First-principles data

Compound	Space group	Method	Unit cell volume [Å³]	Number of formula units Z
K3Co(CN)6	P21/c	DFT (r2SCAN)	574.4	2